SrAlIO6 (P-31c) (300 K) was studied in r²SCAN, where its 50% quantile of the κL-weighted phonon frequency distribution equals 76 cm-1 and its 90% quantile of the κL-weighted phonon frequency distribution equals 186 cm-1. Within r²SCAN, Sr2CuO2Br (R-3m) (300 K) is found to have a 50% quantile of the κL-weighted phonon frequency distribution of 62 cm-1 and a 90% quantile of the κL-weighted phonon frequency distribution of 115 cm-1. ZnAlPSe (R3m) (300 K) was studied in r²SCAN, where its 50% quantile of the κL-weighted phonon frequency distribution equals 58 cm-1 and its 90% quantile of the κL-weighted phonon frequency distribution equals 166 cm-1. Zn2SnGeN4 (Pmn21) (300 K) was studied in r²SCAN, where its 50% quantile of the κL-weighted phonon frequency distribution equals 65 cm-1 and its 90% quantile of the κL-weighted phonon frequency distribution equals 130 cm-1.